| compound | space group | functional | result |
|---|---|---|---|
| GeSi4C | P3m1 | r²SCAN+rVV10 | unit-cell volume 205.2 Å³; number of formula units Z 2 |
| U3CS | Cmcm | r2SCAN | unit-cell volume 366.8 Å³; number of atoms in the cell 20 |
| Cs2ScCl5 | P4/mmm, #123 | HSE12s | unit-cell volume (8 atoms) 290.8 Å³ |
| AcP (actinium phosphide) | P6_3/mmc, #194 | HSE06 | unit-cell volume 873.3 Å³; number of formula units Z 14 |
| Ti4Mn2BeOs | P4/mmm, #123 | PET-OMat-S (machine-learned potential) | unit-cell volume (8 atoms) 108.9 Å³ |
| vacancy-ordered double perovskite cesium hexachlorostannate | - | PBEsol | unit-cell volume (36 atoms) 1110 Å³ |
| Pb3Se2Br2 | C2/m, #12 | r²SCAN+rVV10 | unit-cell volume (14 atoms) 462.3 Å³ |
| Ti3RuZn2 | P4/mmm, #123 | PBEsol | unit-cell volume 87.80 Å³; number of formula units Z 1; volume per atom 14.63 Å³ |